CsMnF4 in P4/mbm
functional: DFT-PBE
unit cell volume (Z = 2): 215.6 Å³

Ga4PAs3 in P-43m
functional: vdW-DF2
unit cell volume (8 atoms): 203.4 Å³
volume per atom: 25.43 Å³

alpha-GeSe in Pnma
functional: r2SCAN+rVV10
unit cell volume (8 atoms): 189.2 Å³

lonsdaleite (C) in P6_3/mmc
functional: DFT-PBE
unit cell volume (4 atoms): 22.87 Å³
volume per atom: 5.718 Å³

GeSnO4 in P21/c
functional: rigid-ion Morse (force field)
unit cell volume: 127.4 Å³
number of atoms in the cell: 12

Ba2CuGe2O7 in P-421m
functional: r2SCAN+rVV10
unit cell volume: 387.5 Å³
number of atoms in the cell: 24

Ti2V2Pt4Al7 in I4/mmm
functional: DFT-PBE
unit cell volume: 961.2 Å³
number of atoms in the cell: 60
volume per atom: 16.02 Å³

GdHS2 in P2_1/m
functional: DFT-r2SCAN
unit cell volume (Z = 2): 157.8 Å³

WO3 in Pm-3m
functional: DFT-PBEsol
unit cell volume (4 atoms): 55.21 Å³
volume per atom: 13.80 Å³

PaPtIn in P-62m
functional: DFT-r2SCAN
unit cell volume (Z = 3): 197.7 Å³

Li3Bi in P63/mmc
functional: DFT-PBEsol
unit cell volume: 164.4 Å³
number of atoms in the cell: 8
volume per atom: 20.55 Å³

TiSi3O8 in R3m
functional: DFT-PBEsol
unit cell volume (hexagonal axes, 36 atoms): 675.6 Å³
volume per atom: 18.77 Å³